DFT results

Task: estimate the HSE06 with spin–orbit coupling result for hole-type charge carriers in Ge2Sb2Se5 (P-3m1).
Answer: thermoelectric power (TEP) at room temperature with doping of 1e+18 per cubic centimetre 295 μV/K, thermoelectric power (TEP) at room temperature with doping of 1e+19 per cubic centimetre 139 μV/K, thermoelectric power (TEP) at room temperature with doping of 1e+20 per cubic centimetre 102 μV/K and thermoelectric power (TEP) at room temperature with doping of 1e+21 per cubic centimetre 45 μV/K